## Ir3TaMg2 (Cmmm)
r2SCAN meta-GGA results
closest Ta–Ir contact distance: 2.64 Å
closest Mg–Ir contact distance: 2.70 Å